{"formula": "Sr₂CoO₃", "sg": "Immm, #71", "xc": "r2SCAN", "remark": "the magnetic order is undecided", "net moment per formula unit [μB]": 0.00}
{"formula": "Mn3PtNi4", "sg": "Cmmm", "xc": "LDA", "remark": "another spin order may be lower", "net magnetic moment per formula unit [μB]": 12.14}
{"formula": "Li₂Br₃O₂(ClO₂)", "sg": "Cm, #8", "xc": "r2SCAN+rVV10", "magnetic moment [μB per formula unit]": 0.00}
{"formula": "LiMnN", "sg": "P4/nmm, #129", "xc": "r2SCAN", "total magnetic moment [μB per formula unit]": 0.00}